half-Heusler BiCoHf
functional: r2SCAN shifted to the HSE06 gap
direct absorption coefficient at 589 nm: 12 per μm
η_max of an ideal 0.5 μm thick solar cell (direct transitions only): 13.3 %

cubic CaCl₆Cs₂Pu (Fm3̄m, #225)
functional: r2SCAN+rVV10 shifted to the HSE06 gap
direct absorption coefficient at 589 nm: 3.8 per μm
η_max of an ideal 0.5 μm thick solar cell (direct transitions only): 29.8 %